First-principles data

PBEsol gives SrMgZnF6 (space group P312) (+1% equibiaxial strain in (0001)) an E_strain of 1.070 meV atom⁻¹ and a mean in-plane normal stress in the tension-positive convention of 1.066 GPa.